Calculated properties

Calculations on triclinic thallium tin fluoride TlSnF$_3$ [P1] with r2SCAN+rVV10 yield a ρ of 6.70 g/cm3 and an E$_{coh}$ per atom of 3.95 eV/atom.

Calculations on tetragonal NaSi$_2$BO$_6$ [P4$_3$] with DFT-r2SCAN yield a ρ of 2.69 g/cm3 and an E$_{coh}$ per atom of 6.16 eV/atom.

With DFT-PBE, we obtain for Cu2FeSnSe4 [I-42m] a ρ of 5.45 g/cm3, an energy above the convex hull of competing phases of 49 meV/atom, an E$_{coh}$ per atom of 3.45 eV/atom and a density of states at the Fermi level of 0.21 per eV per atom. In the lab, it shows a density of 5.59 g/cm³ (tetragonal, calculated from X-ray cell).

With r2SCAN+rVV10, we obtain for triclinic FeOHCl$_2$ [P1] a ρ of 2.89 g/cm3, an energy above the convex hull of competing phases of 34 meV/atom and an E$_{coh}$ per atom of 3.74 eV/atom.